First-principles data

With PBEsol, we obtain for rhombohedral TlLi₆Po (R3̄m) a square-wire resistivity ρ (w = 8 nm, T = 300 K) of 63.2 micro-ohm cm.

With PBEsol, we obtain for trigonal LaCa₂N₂ (P3̄m1) a square-wire resistivity ρ (w = 8 nm, T = 300 K) of 41.2 micro-ohm cm.

With PBEsol, we obtain for tetragonal Cu₂SrSi₂ (I4/mmm) a square-wire resistivity ρ (w = 8 nm, T = 300 K) of 17.4 micro-ohm cm.

Calculations on cubic Zr₄C₃N (Pm3̄m) with PBEsol yield a square-wire resistivity ρ (w = 8 nm, T = 300 K) of 29.8 micro-ohm cm.

With PBEsol, we obtain for D022 Ni₃V (I4/mmm) a square-wire resistivity ρ (w = 8 nm, T = 300 K) of 26.6 micro-ohm cm.

With PBEsol, we obtain for orthorhombic CuS (Amm2) a square-wire resistivity ρ (w = 8 nm, T = 300 K) of 31.4 micro-ohm cm.

Calculations on hexagonal OsZrP (P6̄2m) with PBEsol yield a square-wire resistivity ρ (w = 8 nm, T = 300 K) of 80.2 micro-ohm cm.

With PBEsol, we obtain for rhombohedral SnTi₂C (R3m) a square-wire resistivity ρ (w = 8 nm, T = 300 K) of 19.0 micro-ohm cm.

With PBEsol, we obtain for tetragonal CuCaN (P4/mmm) a square-wire resistivity ρ (w = 8 nm, T = 300 K) of 36.8 micro-ohm cm and a phonon-limited mass resistivity at 300 K of 257.2 μΩ cm g/cm³.

Calculations on ZrAgSn (P63mc) with PBEsol yield a square-wire resistivity ρ (w = 8 nm, T = 300 K) of 37.4 micro-ohm cm.

With PBEsol, we obtain for CuCo2S4 (Fd-3m) a square-wire resistivity ρ (w = 8 nm, T = 300 K) of 164.3 micro-ohm cm.

With PBEsol, we obtain for hexagonal InZnTi₄C₂ (P6̄m2) a square-wire resistivity ρ (w = 8 nm, T = 300 K) of 25.9 micro-ohm cm.

With PBEsol, we obtain for K3H (P-3m1) a square-wire resistivity ρ (w = 8 nm, T = 300 K) of 31.4 micro-ohm cm.

Calculations on orthorhombic Ni₄CeSi (Cmmm) with PBEsol yield a square-wire resistivity ρ (w = 8 nm, T = 300 K) of 24.4 micro-ohm cm.

With PBEsol, we obtain for AlB2-type ScB₂ (P6/mmm) a square-wire resistivity ρ (w = 8 nm, T = 300 K) of 17.8 micro-ohm cm.

With PBEsol, we obtain for hexagonal AlCu₃ (P6₃/mmc) a square-wire resistivity ρ (w = 8 nm, T = 300 K) of 11.6 micro-ohm cm.

Calculations on tetragonal Al₂Rh₃Mg₂ (I4/mmm) with PBEsol yield a square-wire resistivity ρ (w = 8 nm, T = 300 K) of 30.9 micro-ohm cm.

With PBEsol, we obtain for L12 AlZr₃ a square-wire resistivity ρ (w = 8 nm, T = 300 K) of 50.4 micro-ohm cm.

Calculations on trigonal Y₂NH₂ (P3̄m1) with PBEsol yield a square-wire resistivity ρ (w = 8 nm, T = 300 K) of 41.5 micro-ohm cm.

With PBEsol, we obtain for trigonal AlZnLi₄ (P3m1) a square-wire resistivity ρ (w = 8 nm, T = 300 K) of 24.1 micro-ohm cm and a phonon-limited mass resistivity at 300 K of 29.4 μΩ cm g/cm³.

Calculations on LaZn2Ga2 (I4/mmm) with PBEsol yield a square-wire resistivity ρ (w = 8 nm, T = 300 K) of 31.6 micro-ohm cm.

Calculations on hexagonal Pd₅La (P6/mmm) with PBEsol yield a square-wire resistivity ρ (w = 8 nm, T = 300 K) of 42.1 micro-ohm cm.

Calculations on tetragonal Pd₄LiH₃ (I4̄m2) with PBEsol yield a square-wire resistivity ρ (w = 8 nm, T = 300 K) of 12.6 micro-ohm cm.

Calculations on SnSc₂C MAX phase with PBEsol yield a square-wire resistivity ρ (w = 8 nm, T = 300 K) of 27.0 micro-ohm cm.